DFT results

At the r²SCAN+U level, CrPaSiO6 in P-31c shows a hole mass (in the ab plane) of 4.2 m_e and a hole mass (along c) of 3.0 m_e.